Compound & Space group & System & Method & Remark & Result \\
\hline
SrY$_{2}$S$_{4}$ (strontium yttrium sulfide) & Fd$\bar{3}$m, #227 & - & r²SCAN+rVV10 & - & principal EFG component V$_{zz}$ at the Sr site 0.00 ×10²¹ V/m²; principal EFG component V$_{zz}$ at the Y site -3.78 ×10²¹ V/m²; EFG asymmetry parameter η at the Y site 0.00; principal EFG component V$_{zz}$ at the S site -1.79 ×10²¹ V/m²; EFG asymmetry parameter η at the S site 0.00; S NQCC (absolute value) 3.01 MHz \\
AgZnPdF$_{6}$ (silver zinc palladium fluoride) & C2/c, #15 & - & r²SCAN & - & mean Bader charge on silver atoms 0.93 e; mean Bader charge on zinc atoms 1.51 e; mean Bader charge on palladium atoms 1.55 e; mean Bader charge on fluorine atoms -0.66 e \\
Sr$_{3}$AlAs$_{3}$ (strontium aluminum arsenide) & Cmce, #64 & - & r²SCAN and r²SCAN+rVV10 & - & maximum polar-mode LO frequency ω$_{LO}$ 358 cm⁻¹ \\
stannite Cu$_{2}$CdSnTe$_{4}$ & - & - & a search for surface states (r²SCAN+rVV10) & a narrow gap among heavy atoms, without spin-orbit coupling & theoretical intrusion of empty surface bands into the bulk gap 0.00 eV; theoretical intrusion of filled surface bands into the bulk gap 0.00 eV; theoretical portion of the bandgap spanned by surface states 0.00 eV \\
Ag$_{6}$Si$_{2}$O$_{7}$ & C2/m, #12 & - & r²SCAN & elastically unstable & elastic stiffness C44 -5.7 GPa; elastic stiffness C55 18.3 GPa; elastic stiffness C66 -2.3 GPa; elastic stiffness C15 15.6 GPa; elastic stiffness C25 2.8 GPa; elastic stiffness C35 -0.1 GPa \\
CeZr$_{7}$O$_{16}$ (cerium zirconium oxide) & P1, #1 & - & r²SCAN & - & average QTAIM atomic volume of Ce 14.7 Å3; average QTAIM atomic volume of Zr 10.1 Å3; average QTAIM atomic volume of O 12.9 Å3 \\
Rb2AsF6 & Fm-3m & - & r²SCAN & - & principal EFG component V$_{zz}$ at the Rb site 0.01 ×10²¹ V/m²; EFG asymmetry parameter η at the Rb site 0.00; Rb NQCC (absolute value) 0.032 MHz; Rb NQR frequency ν$_{NQR}$ (highest line) 0.016 MHz; principal EFG component V$_{zz}$ at the As site 0.011 ×10²¹ V/m²; EFG asymmetry parameter η at the As site 0.00 \\
Ti$_{2}$NbSnN (titanium niobium tin nitride) & Cmcm, #63 & - & r²SCAN & - & elastic stiffness C11 217 GPa; elastic stiffness C12 99.4 GPa; elastic stiffness C13 170 GPa; elastic stiffness C22 205 GPa; elastic stiffness C23 120 GPa; elastic stiffness C33 251 GPa \\
huntite-type TbAl$_{3}$(BO$_{3}$)$_{4}$ & - & - & r²SCAN & 4f levels left out & energy above the convex hull 0.0 meV/atom; mass density 4.38 g/cm³ \\
Sr$_{3}$Ga$_{2}$Si$_{4}$ (strontium gallium silicide) & C2/m, #12 & - & r²SCAN & - & elastic stiffness C11 73.4 GPa; elastic stiffness C12 46.8 GPa; elastic stiffness C13 21.8 GPa; elastic stiffness C22 129 GPa; elastic stiffness C23 25.1 GPa; elastic stiffness C33 109 GPa \\
Bi$_{2}$Sn$_{3}$Te$_{6}$ (bismuth tin telluride) & R$\bar{3}$m, #166 & - & r²SCAN+rVV10 & - & E$_{exf}$ per unit area 18.9 meV/Å²; energy per atom required to isolate a layer from the bulk 29 meV/atom; single-layer ionization energy (IE) 4.80 eV \\
Ga3AlO6 & R-3 & - & r²SCAN & - & enthalpy of formation -2.37 eV atom⁻¹ \\
Lu(OH)Se & P2$_{1}$/m, #11 & - & r²SCAN with spin–orbit coupling & - & SOC-induced valence-band spin splitting 0.00 meV; spin-splitting parameter α of the valence band 0.00 eV Å; CB spin splitting 0.00 meV; CB spin-splitting coefficient α 0.00 eV Å \\
Cd2GeI6 & P-3m1 & - & r²SCAN+D4 & - & enthalpy of formation -0.58 eV atom⁻¹ \\
La$_{2}$SnO$_{5}$ (lanthanum tin oxide) & Pnma, #62 & - & HSE & - & theoretical bandgap 4.56 eV \\
CsAlVF$_{6}$ (cesium aluminum vanadium fluoride) & Imma, #74 & - & r²SCAN with spin–orbit coupling & - & spin part of the magnetisation 0.26 T \\
LiAgGa$_{2}$Po$_{4}$ & I$\bar{4}$, #82 & - & HSE06+D3 & - & V/N 31.3 Å3/atom \\
Ga$_{2}$SnTe (gallium tin telluride) & I$\bar{4}$2d, #122 & - & r²SCAN+rVV10 & - & phonon thermal conductivity κ$_{ph}$ in the direction where it is highest, from the Boltzmann equation with r2SCAN at 300 K 9.71 W/m-K; relative increase in κ$_{ph}$ at T = 300 K with all elements monoisotopic (r²SCAN including dispersion forces) 1.76 % \\
MgBeO2 & Pna21 & interstitial H & DD-RSH-CAM & - & (+/−) defect level above the top of the valence band 6.23 eV; (+/−) defect level below the bottom of the conduction band 2.46 eV \\
NaGdSiS4 & P21 & - & r²SCAN & - & hole effective mass along b 1.2 mₑ; hole effective mass at 12° from [10$\bar{1}$] 1.6 mₑ; [101] hole mass 12 mₑ \\
Cu3TaS3Te & R3m & - & MACE-MPA-0 (machine-learned potential) & - & single-crystal elastic constant C44 25.43 GPa; Poisson's ratio (Voigt–Reuss–Hill average) 0.220; longitudinal acoustic velocity (polycrystalline average) 3.377 km s⁻¹; transverse sound velocity v$_{t}$ of the polycrystalline aggregate 2.022 km s⁻¹; Debye temperature (elastic) 234.7 K \\
Al(SO$_{4}$)(OH) & C2/c, #15 & conduction electrons & r²SCAN with spin–orbit coupling & - & 300 K Seebeck coefficient when doped to 1e+18 carriers per cubic centimeter -402 uV/K; 300 K Seebeck coefficient when doped to 1e+19 carriers per cubic centimeter -212 uV/K; 300 K Seebeck coefficient when doped to 1e+20 carriers per cubic centimeter -68 uV/K \\
Cs2HfTe3O12 & R-3m & - & r²SCAN & - & theoretical bandgap 2.34 eV \\
TaMnB$_{2}$ (tantalum manganese boride) & Pnma, #62 & - & r²SCAN & - & V/N 9.8 Å3/atom \\